Computed values

* SrBi2Ta2O9 (110) (Cmc21) with a CoSn2 (100) (I4/mcm) overlayer: r2SCAN+rVV10 d_min (film–substrate) 2.05 Å, dipole potential step across the interface 0.58 eV
* Cs3Hg2F7 in I4/mmm: r²SCAN volume per atom 21.0 A^3/atom
* CF-type CaAl2O4, V(O) migration, ion charge: -2, path: the easiest: r2SCAN on a learned potential's paths migration barrier 0.92 eV
* Ca2PdO4 in Pbam, F(O) center, site 4h at 0.13 0.8 0.5, in equilibrium with the phases into which the crystal would decompose: r2SCAN with HSE06 band edges (remark: further charges may be stable) defect formation energy at mid-gap 0.79 eV
* Hf4NbN5 in I4/m, compare: mixture: RPBE against the same mixture relaxed again energy above the competing-phase mixture (RPBE) 38 meV per atom
* Sr3LaCo2O8 in Cm: r2SCAN+U hole mass parallel to the c-axis 0.27 mₑ, hole eff. mass (b direction) 0.35 mₑ
* Rb2AsS3 in C2/m: r²SCAN ρ 2.74 g/cm^3, decomposition energy ΔEd (compound minus competing phases) 36 meV per atom, cohesive energy 3.12 eV/atom
* C2H12BI3N2 in P21/m: r2SCAN+rVV10 B/G 2.52, longitudinal wave speed cL 2.44 km s⁻¹, transverse sound velocity 1.24 km s⁻¹, average elastic wave velocity vm 1.39 km s⁻¹, θ_Debye 175 K, minimal lattice thermal conductivity (k_min) 0.49 W m-1 K-1
* CdZn4Te4Se in Imm2, (010) surface plane, Zn termination above Te, Te, Zn and CdSe: r2SCAN+rVV10 displacement of surface zinc atoms away from the middle of the slab -0.58 Å
* Ba2MnNbO6 in I4/mmm: r2SCAN+U 1D u_rms(Ba) at 0 K 0.035 Å, 1D u_rms(Mn) at 0 K 0.038 Å, 1D u_rms(Nb) at 0 K 0.031 Å, 1D u_rms(O) at 0 K 0.058 Å
* Mg2Al2S5 in P-3m1, Si(Al) center: r2SCAN+rVV10 with HSE06 band edges PL FWHM (300 K, hole capture, initial charge -1) 0.58 eV
* ErNiAl4 in Cmcm, (100) surface plane, no spin: r²SCAN surface energy per unit area 1.58 J m-2
* Ba2TiS4 in P21/m, interstitial H: r2SCAN+rVV10 with HSE06 band edges ZPL energy for hole capture by the -1 charge state 1.69 eV, Franck–Condon shift for hole capture at charge -1 0.74 eV, luminescence band maximum for radiative capture of a hole by the defect with charge -1 0.94 eV, PL FWHM (300 K, hole capture, initial charge -1) 0.48 eV
* Ca2Pt6ZnB in R-3m: r²SCAN absolute value of eQV_zz/h at the zinc nucleus 27.3 MHz, Zn NQR frequency ν_NQR (highest line) 8.19 MHz, boron electric field gradient (Vzz) -0.50 ×10²¹ V/m², electric field gradient asymmetry η at the boron nucleus 0.00, absolute value of eQV_zz/h at the boron nucleus 0.486 MHz, B NQR frequency ν_NQR (highest line) 0.243 MHz
* CsDyVBr6 in P312: HSE (remark: 4f moments left out) size of the largest magnetic moment inside any vanadium atomic sphere 2.60 μB
* pyrochlore Lu2V2O7: r2SCAN+U compression modulus 219 GPa